Computed values

r2SCAN+SOC predicts that La4IrZn3 (P4/mmm, no. 123) has a cell volume of 203.5 Å³, a number of atoms in the cell of 8 and a volume per atom of 25.44 Å³.
DFT (r2SCAN) gives ThCoP (Pnma, no. 62) a cell volume V (12 atoms) of 218.5 Å³.
DFT (r2SCAN) predicts that PtVB5P6O26 (Pnc2, no. 30) has a unit cell volume (78 atoms) of 896.2 Å³ and a volume per atom of 11.49 Å³.
DFT (PBEsol) predicts that Ca2GaSi (Amm2, no. 38) has a unit cell volume (Z = 2) of 194.3 Å³.